Calculations on Ru3Cu2Co2 [C2/m, no. 12] with PBEsol+SOC (remark: another spin order may be lower) yield a total spin moment per formula unit of 2.63 μB.
Calculations on RbMgCrF6 [P312, no. 149] with r²SCAN+rVV10 (remark: another spin order may be lower) yield a total spin moment of 3.00 μB per formula unit.
With DFT (r2SCAN), we obtain for Mn5As [Cmmm, no. 65] (remark: doubtful: it relaxed to a cell whose proportions differ from the given one's by over 8%) a total magnetic moment of 19.29 μB per formula unit.
With DFT (r2SCAN), we obtain for CsLa8Zn4Si3AsO9 [P21/m] a total spin moment per formula unit of 0.00 μB.
With DFT-PBEsol, we obtain for PtCo2PdNi4 [Pmmm, no. 47] (remark: another spin order may be lower) a magnetic moment of 7.03 μB/formula unit.
With DFT (r2SCAN), we obtain for PtAlSe [P21/c] a total magnetic moment of 0.00 μB/formula unit.
With r²SCANh, we obtain for NaTlS2 [R-3m, no. 166] a total magnetic moment of 0.00 μB/formula unit.
Calculations on Fe2ZrWO8 [Amm2] with hybrid DFT (HSE06) (remark: not the ground state) yield a total magnetic moment of 10.00 μB per formula unit.